Calculated properties

crystal & space group & functional & result \\
\hline
Cl6NaPtRb & P312, #149 & r2SCAN+rVV10 & cell volume V 268.1 Å³; number of formula units Z 1 \\
C2NiPu & Amm2, #38 & DFT (PBEsol) & volume of the conventional unit cell 95.62 Å³; number of atoms in the cell 8; volume per atom 11.95 Å³ \\
HgK2Te2 & C2/m, #12 & DFT (PBEsol) & unit cell volume 423.6 Å³; number of formula units Z 2 \\
NbTi2C3 & P-3m1 & MACE-MPA-0 (machine-learned potential) & volume of the unit cell 63.45 Å³; number of formula units Z 1; volume per atom 10.57 Å³ \\
IrLi4O4 & P2/m, #10 & r2SCAN meta-GGA & volume of the unit cell (Z = 1) 84.96 Å³ \\
Al3FeO8Sr2 & P2_1, #4 & r2SCAN+U & volume of the conventional unit cell 393.4 Å³; number of atoms in the cell 28 \\
WMo3S4Te4 & Pm & rev-vdW-DF2 & unit cell volume (12 atoms) 261.6 Å³; volume per atom 21.80 Å³ \\
CuAu-ordered GaP0.5As0.5 & P-4m2, #115 & GFN1-xTB (tight binding) & unit cell volume (4 atoms) 92.62 Å³ \\
AsGa2N & P3m1, #156 & revTPSS & cell volume V (Z = 3) 200.3 Å³ \\
Mn3Ni7PdPt & Pmmm, #47 & SevenNet-l3i5 (machine-learned potential) & unit cell volume 145.9 Å³; number of formula units Z 1 \\
C4Ta3W & R-3m, #166 & PET-OMAD-S (machine-learned potential) & conventional cell volume (hexagonal axes, 24 atoms) 258.4 Å³ \\
CaSn6Sr & P-6m2, #187 & r2SCAN meta-GGA & volume of the conventional unit cell 228.2 Å³; number of formula units Z 1 \\